Simulation summary

* BiCdZnO2(PO4) (Pnma, No. 62): PBEsol unit-cell volume 524.0 Å³, number of formula units Z 4, volume per atom 13.10 Å³
* La2SiP (C2/m, No. 12): r2SCAN unit-cell volume 467.7 Å³, number of atoms in the cell 16
* BS (C2/m): optB86b-vdW unit-cell volume (Z = 12) 338.2 Å³
* tetragonal SnO: PBEsol+D3(BJ) unit-cell volume (Z = 2) 64.41 Å³, volume per atom 16.10 Å³
* Sc9ThN10 (P4/m): r2SCAN unit-cell volume (20 atoms) 242.8 Å³
* B2 MnPd (Pm-3m, No. 221): MACE-MPA-0 (machine-learned potential) (remark: not the ground state) unit-cell volume (Z = 1) 30.39 Å³
* CaFe2SiC (Cmcm, No. 63): r2SCAN unit-cell volume 270.8 Å³, number of atoms in the cell 20
* AuPd3In2 (Amm2, No. 38): MACE-MPA-0 (machine-learned potential) unit-cell volume 210.9 Å³, number of atoms in the cell 12, volume per atom 17.58 Å³
* Hg2TaOF5 (P1): r²SCAN+D4 unit-cell volume (Z = 1) 153.4 Å³
* Nb8Mn (I4/mmm, No. 139): GFN1-xTB (tight binding) unit-cell volume (18 atoms) 324.6 Å³, volume per atom 18.03 Å³
* InGa3Al2As6 (Cm, No. 8): PBE unit-cell volume (24 atoms) 590.0 Å³, volume per atom 24.59 Å³
* MgZrO3 (R3c): r2SCAN unit-cell volume (hexagonal axes) 344.7 Å³, number of atoms in the cell 30